Calculated properties

Formula & Space group & System & Theory & Remark & Result \\
\hline
Sr3CaO4 & Cmmm & point defect Li_Sr, site 2a at 0 0 0 & r2SCAN with HSE06 band edges & further charges may be stable & emission bandwidth at room temperature for electron capture by a center of charge 0 0.55 eV \\
2H-WSe2 & P63/mmc & Ru on W's site & DD-RSH-CAM & - & emission bandwidth at room temperature for electron capture by a center of charge +1 0.21 eV \\